First-principles data

NiSbZn (Pnma) | r2SCAN | density: 8.00 g/cm3 | decomposition energy (negative if stable): 112 meV per atom | cohesive energy (E_coh): 3.02 eV per atom | electronic DOS g(EF): 0.40 per eV per atom
Ba3O7Ti2 (Fmm2), C-on-O substitution (C_O), Wyckoff 16e, fractional coordinates (0.24, 0.09, 0.27), defect formation energy minimized over allowed chemical potentials | r2SCAN with HSE06 band edges | energy of formation for net charge -1 with the electron chemical potential at the VBM: 6.55 eV | energy of formation for net charge -2 with the electron chemical potential at the VBM: 9.36 eV
As3In4N (P3m1), under 6 GPa | HSE06 | mean atomic volume: 23.1 Å³/atom
Na2Cu(NO3)4 (P21/c) | r2SCAN | VB effective density of states at 300 K: 7.4e+20 per cm³ | E(VB) − E(VB−1) in the spin channel of the valence-band maximum: 0.00 eV | energy offset to the valence-band maximum of the other spin channel: 0.38 eV
Ga4IrRuSc2 (Amm2) | r2SCAN | principal EFG component Vzz at the Ru site: 2.74 ×10²¹ V/m² | Ru quadrupolar coupling constant CQ (absolute value): 30.5 MHz | Ru NQR frequency ν_NQR (highest line): 8.87 MHz
BaS3 (P-421m) | r2SCAN + SOC | Seebeck coefficient at zero doping and 900 K with 1/τ(E) ∝ DOS(E): -793 μV K⁻¹
HfMg2Rh4Ti (P4/mmm) | r2SCAN | density of states at the Fermi energy: 0.18 per eV per atom
AuCuMg3Y2 (Amm2) | HSE06 | mean atomic volume: 23.4 Å³/atom
Hf6PtTe2 (P-62m) | PET-OMat-S (machine-learned potential) | min. optical phonon freq. at Γ (imag. as negative): 48.36 cm⁻¹
LiPrSn2 (Cmcm) | r2SCAN | principal EFG component Vzz at the Li site: 0.04 ×10²¹ V/m²
AgOTeY (R-3m) | r2SCAN (remark: without LO-TO splitting) | top zone-centre optical mode: 496 cm⁻¹
BiNNd2 (P4/nmm), negative charge carriers (e⁻) | r2SCAN + SOC (remark: The undoped crystal's own electrons and holes change the coefficient by 10 μV/K or more up to 10²⁰ per cm³ at 300 K, up to 10²⁰ at 600 K and up to 10²¹ at 900 K, and the second set's often at heavier doping and lower temperature too. Those values, of which some even have their sign reversed, hang on the overlap, and on giving electrons and holes the same relaxation time. r2SCAN can close a real gap. In the DFT code and without spin-orbit coupling, HSE06 gives these bands no gap) | maximum S²σ/τ at 300 K: 6.4 ×10¹⁰ W/(m K² s) | maximum S²σ/τ at 600 K: 16 ×10¹⁰ W/(m K² s) | maximum S²σ/τ at 900 K: 29 ×10¹⁰ W/(m K² s)
SrB2C2 (I4/mcm) | GAM (remark: without LO-TO splitting) | top zone-centre optical mode: 1260 cm⁻¹
Bi2MgSe4 (R-3m), Al-on-Mg substitution (Al_Mg) | HSE06 | (0/+1) defect level above the top of the valence band: 1.20 eV | (0/+1) defect level below the bottom of the conduction band: 0.00 eV
Ir3Mn (I4/mmm) | r2SCAN | magnitude of the spin contribution to the manganese magnetic moment in the presence of SOC: 3.45 μ_B
CrFeIr2 (I-4m2) | PET-OMat-S (machine-learned potential) | min. optical phonon freq. at Γ (imag. as negative): 131.0 cm⁻¹
CoFe3Mn, thin film exposing the (010) face, approximately 8 Å thick, indexed in the ordered unit cell, with Pd on the outermost Mn sites | HSE06 | net magnetization: 2.55 Bohr magnetons per atom
dipotassium tetraborate (P-1) | r2SCAN | density: 2.50 g/cm3 | decomposition energy (negative if stable): -19 meV per atom | cohesive energy (E_coh): 6.13 eV per atom
CI2Lu2 (P-3m1) | r2SCAN shifted to the HSE06 gap + SOC | calculated E_onset − Eg: 0.95 eV | optical absorption edge at 10 μm⁻¹ (direct transitions only): 1.77 eV | direct absorption coefficient at 589 nm: 19 per μm | ideal solar cell efficiency for a 0.5 μm thick absorber with direct absorption only: 9.4 %
Au2La13 (P-1) | r2SCAN | net magnetization: 0.00 Bohr magnetons per atom
2D heterostructure MoTe2/InSe | r2SCAN+rVV10 | interlayer adhesion energy: 14.1 meV Å⁻² | van der Waals gap: 3.72 Å | interface dipole: -0.0860 eV
TaOs4Al3 (Pmma) | r2SCAN | density: 14.80 g/cm3 | decomposition energy (negative if stable): 161 meV per atom | cohesive energy (E_coh): 6.80 eV per atom | electronic DOS g(EF): 0.27 per eV per atom
CuGd2O14S2Te2 (P-1) | r2SCAN+U | formation energy from the elements: -2.06 eV per atom
Sr2Ta2O7 (C2/m), at 300 K | r2SCAN | 50% quantile of the κL-weighted phonon frequency distribution: 40 cm⁻¹ | 90% quantile of the κL-weighted phonon frequency distribution: 209 cm⁻¹
AgAuBa4O6 (Cmcm), Au monovacancy (V_Au) | HSE06 | (-2/-1) defect level above the top of the valence band: 1.36 eV | (-2/-1) defect level below the bottom of the conduction band: 1.70 eV | (-3/-2) defect level above the top of the valence band: 1.57 eV | (-3/-2) defect level below the bottom of the conduction band: 1.49 eV
AuCa2In2Pd3 (P3m1) | r2SCAN | imaginary part of the dielectric constant due to interband transitions at 3 eV: 6.5 | imaginary part of the dielectric constant due to interband transitions at 5 eV: 4.8
F12INa6 (R-3) | r2SCAN | magnetic moment on the iodine atom: 0.08 μ_B
Bi2Ge3Se6 (R3m), at T = 300 K | r2SCAN+rVV10 | 50% quantile of the κL-weighted phonon frequency distribution: 50 cm⁻¹ | 90% quantile of the κL-weighted phonon frequency distribution: 91 cm⁻¹
Fe2NP2Sr2 (C2/m) | r2SCAN | second-order elastic constant C11: 167 GPa | second-order elastic constant C12: 25.5 GPa | second-order elastic constant C13: 35.4 GPa | second-order elastic constant C22: 144 GPa | second-order elastic constant C23: 45.0 GPa | second-order elastic constant C33: 104 GPa
bromellite (beryllia), Ge-on-Be substitution (Ge_Be), 1/36 substitution | PET-OMAD-S (machine-learned potential) | energy of substitution: 6.29 eV
O11Sn4Sr4 (P1) | r2SCAN | hole Fröhlich coupling constant: 2.83 | hole polaron binding energy: 151 meV | hole polaron effective mass: 1.9 m0 | average longitudinal optical (LO) phonon energy: 51 meV
AlCoF6Li (P4_2nm) | r2SCAN+U | net magnetization: 0.00 Bohr magnetons per atom